Calculated properties

## hexagonal barium iron oxide BaFe₂O₄ (P6₃22)
r²SCAN+U results
unit cell volume: 228.2 Å³
number of atoms in the cell: 14